Calculated properties

V4I3Br5 [Cm] by HSE06+D3(BJ) (remark: not the ground state; doubtful: it includes the strain energy of another functional's geometry) => energy of mixing ΔE_mix (reference states: VI2 and VBr2, both in space group P-3m1) 13.70 meV/atom
Rh2PdSi2 [P4/mbm], neutral Si on the Rh site, 30-atom cell, from the pure elements by DFT (r2SCAN) (remark: doubtful: it includes the strain energy of another functional's geometry) => formation enthalpy 3.23 eV
monoclinic double perovskite Sr2CaMoO6, electrons by HSE06 with spin–orbit coupling => Seebeck coefficient at 600 K and a carrier concentration of 1e+18 cm⁻³ -705 μV/K, Seebeck coefficient at 600 K and a carrier concentration of 1e+19 cm⁻³ -507 μV/K, Seebeck coefficient at 600 K and a carrier concentration of 1e+20 cm⁻³ -313 μV/K, Seebeck coefficient at 600 K and a carrier concentration of 1e+21 cm⁻³ -140 μV/K
YAlCO [P6_3mc] by vdW-DF2 => minimum optical phonon frequency ω_min at the Γ point (imaginary modes negative) 97.79 1/cm